Calculated properties

EAM (force field) gives Ti2Ta5 in R-3m a volume of the conventional unit cell (hexagonal axes) of 375.7 Å³ and a number of formula units Z of 3. DFT-r2SCAN gives Cd2Hg2SeTe3 in Cm a volume of the conventional unit cell (16 atoms) of 543.0 Å³. DFT (LDA) predicts that Hf2Co2Ag in P4/mbm has a volume of the conventional unit cell (10 atoms) of 149.5 Å³. DFT-HSE06 predicts that MoPt3 in Pmmn has a volume of the conventional unit cell of 120.0 Å³ and a number of formula units Z of 2. r²SCAN+U+rVV10 gives Cs2KCrBr6 in Fm-3m a volume of the conventional unit cell (40 atoms) of 1380 Å³. MACE-MPA-0 (machine-learned potential) gives CuCa2GaTe4 in I-42m a volume of the conventional unit cell (Z = 2) of 581.9 Å³ and a volume per atom of 36.37 Å³. DFT-r2SCAN predicts that HfTiN2 in Pmmn has a volume of the conventional unit cell of 84.99 Å³ and a number of atoms in the cell of 8. rigid-ion Morse (force field) gives Sr2ZrTiO6 in Fm-3m a volume of the conventional unit cell (40 atoms) of 525.8 Å³. r²SCAN+rVV10 predicts that Sb4S3Te3 in C2/m has a volume of the conventional unit cell (20 atoms) of 586.7 Å³ and a volume per atom of 29.33 Å³. DFT-r2SCAN gives Zr4RhCu in P4/mmm a volume of the conventional unit cell (Z = 1) of 116.3 Å³ and a volume per atom of 19.39 Å³. PET-OMat-S+D3(BJ) (machine-learned potential) predicts that BiSeCl in P63mc has a volume of the conventional unit cell of 177.6 Å³, a number of formula units Z of 2 and a volume per atom of 29.60 Å³. DFT-r2SCAN gives Cu2ZnSiS4 in P-421m a volume of the conventional unit cell (Z = 2) of 287.4 Å³.